DFT results

Calculations on MgHgZn$_3$S$_5$ (R3m) with r²SCAN+D3(BJ)-ATM+SOC yield a volume of the unit cell (hexagonal axes) of 632.7 Å³, a number of formula units Z of 3 and a volume per atom of 21.09 Å³. With DFT (LDA), we obtain for kesterite copper zinc tin sulphide a volume of the unit cell (16 atoms) of 301.0 Å³. With DFT (LDA), we obtain for moly disulfide (P$\bar{6}$m2) a volume of the unit cell of 158.1 Å³ and a number of formula units Z of 3. Calculations on La$_2$AlLuO$_6$ (Pm) with PET-OMat-S (machine-learned potential) yield a volume of the unit cell of 167.7 Å³ and a number of formula units Z of 1. With DFT (r2SCAN), we obtain for barium hexathiodiphosphate(IV) (P2$_1$/c) a volume of the unit cell (Z = 2) of 528.6 Å³. Calculations on MgPbTi2O6 (Pmm2) with PET-OMat-S (machine-learned potential) yield a volume of the unit cell of 135.9 Å³ and a number of formula units Z of 1. With r²SCAN+rVV10, we obtain for Rb$_3$Au$_2$Cl (Cmcm) a volume of the unit cell of 823.2 Å³ and a number of formula units Z of 4. Calculations on Cu$_4$GaAl$_3$ (P4/mmm) with MS1 yield a volume of the unit cell of 105.2 Å³, a number of formula units Z of 1 and a volume per atom of 13.15 Å³. Calculations on CoAs (P63/mmc) with DFT (r2SCAN) yield a volume of the unit cell of 54.16 Å³, a number of formula units Z of 2 and a volume per atom of 13.54 Å³. Calculations on palladium (Fm$\bar{3}$m) with DFT (r2SCAN) yield a volume of the unit cell of 59.70 Å³ and a number of atoms in the cell of 4. With SevenNet-0 (machine-learned potential), we obtain for LuCuO3 (Pm-3m) a volume of the unit cell of 52.48 Å³, a number of formula units Z of 1 and a volume per atom of 10.50 Å³. With DFT-PBEsol, we obtain for YBaCuFeO$_5$ (P4mm) a volume of the unit cell (9 atoms) of 112.1 Å³ and a volume per atom of 12.46 Å³. With DFT (r2SCAN), we obtain for SbTeSe4 (P2/m) a volume of the unit cell of 162.5 Å³ and a number of atoms in the cell of 6. With PET-OMAD-S (machine-learned potential), we obtain for IrCd$_2$ (Fm$\bar{3}$m) a volume of the unit cell of 247.8 Å³ and a number of atoms in the cell of 12. Calculations on orthorhombic zinc monoantimonide (Pbca) with PET-OMAD-S (machine-learned potential) yield a volume of the unit cell of 379.6 Å³ and a number of formula units Z of 8. Calculations on MgZnBr$_4$ (Cmmm) with DFT-PBE yield a volume of the unit cell of 331.3 Å³, a number of formula units Z of 2 and a volume per atom of 27.61 Å³. Calculations on LiHfZrN3 (C2/m) with DFT (r2SCAN) yield a volume of the unit cell of 279.6 Å³ and a number of formula units Z of 4. Calculations on Ca$_2$MgNAs (P4/mmm) with PET-OMAD-S (machine-learned potential) yield a volume of the unit cell of 94.17 Å³ and a number of atoms in the cell of 5. With MACE-MPA-0 (machine-learned potential), we obtain for Sn$_4$C$_9$Si$_3$ (P3m1) a volume of the unit cell (Z = 1) of 214.3 Å³. Calculations on Ge$_3$C (Cm) with DFT-PBE yield a volume of the unit cell (Z = 4) of 280.9 Å³. Calculations on Cd$_2$HfO$_4$ (P4$_1$22) with DFT (r2SCAN) yield a volume of the unit cell of 395.4 Å³ and a number of atoms in the cell of 28. With hybrid DFT (HSE06), we obtain for ScZr3N (Pm-3m) a volume of the unit cell of 94.58 Å³, a number of formula units Z of 1 and a volume per atom of 18.92 Å³. With DFT (LDA), we obtain for Ni$_5$SiAs (P4/mmm) a volume of the unit cell of 78.28 Å³, a number of formula units Z of 1 and a volume per atom of 11.18 Å³. Calculations on MgZrRu$_2$ (Fm$\bar{3}$m) with r²SCAN+rVV10 yield a volume of the unit cell of 253.6 Å³ and a number of formula units Z of 4. Calculations on CoNi2Sn3 (P-3m1) with PET-OMat-S (machine-learned potential) yield a volume of the unit cell (6 atoms) of 96.30 Å³. With revPBE, we obtain for 6H-Ba$_3$ZnSb$_2$O$_9$ a volume of the unit cell (Z = 2) of 458.1 Å³ and a volume per atom of 15.27 Å³. With DFT (LDA), we obtain for LiSnF$_3$ (R3m) a volume of the unit cell (hexagonal axes) of 182.5 Å³ and a number of formula units Z of 3. Calculations on PtAg$_2$CuIn$_2$ (P3m1) with DFT-PBEsol yield a volume of the unit cell (6 atoms) of 101.5 Å³. With MACE-MPA-0 (machine-learned potential), we obtain for Hf$_2$ReMn$_3$ (R$\bar{3}$m) a volume of the unit cell (hexagonal axes) of 268.8 Å³ and a number of atoms in the cell of 18. With SevenNet-l3i5 (machine-learned potential), we obtain for cubic perovskite monostrontium ruthenate (remark: not the ground state) a volume of the unit cell of 63.27 Å³ and a number of formula units Z of 1. Calculations on LuZrSb (I4/mmm) with PET-OMat-S (machine-learned potential) yield a volume of the unit cell (12 atoms) of 293.1 Å³ and a volume per atom of 24.43 Å³. Calculations on GaS$_2$ (P1) with PET-OMAD-S (machine-learned potential) yield a volume of the unit cell of 130.3 Å³ and a number of atoms in the cell of 6.